First-principles data

crystal & space group & functional & bulk modulus [GPa] \\
\hline
hexagonal Au$_6$LaSr$_2$ & P6/mmm & DFT-r2SCAN & 67 \\